Calculated properties

* Au2MgScSi2 [P-6m2]: HSE06 calculated VBM–CBM gap 0.00 eV
* olivine manganese(III) phosphate: HSE06 calculated VBM–CBM gap 2.55 eV
* Be5MgPd2Te8 [P-4m2]: HSE06 calculated VBM–CBM gap 1.02 eV
* C20H8S2 [P2_1/c], at 1.5 GPa: rVV10 calculated VBM–CBM gap 1.74 eV
* TiWN [I41md], (110) surface, 7.4 Å film: LDA calculated VBM–CBM gap 0.00 eV
* rock-salt CaS [Fm-3m]: HSE06 calculated VBM–CBM gap 3.38 eV [experimental value: band gap = 4.41 eV]
* WCl6 [P-3m1]: HSE06 calculated VBM–CBM gap 2.40 eV
* BaCaO12Sn2Te2 [P-3]: r2SCAN calculated VBM–CBM gap 3.53 eV
* Bi17O36SbSc6 [P1]: r2SCANh calculated VBM–CBM gap 3.44 eV
* S2SeTeZn4 [P-4m2]: GLLB-SC calculated VBM–CBM gap 1.88 eV
* O8RbS2Sc [P-3m1]: PBE0-1/3+SOC calculated VBM–CBM gap 7.91 eV
* titanium diboride (TiB2) [P6/mmm], on the lattice of CrB2: HSE06 calculated VBM–CBM gap 0.00 eV [experimental value: unstrained TiB2 (P6/mmm): band gap = 0 eV (a metal, no gap)]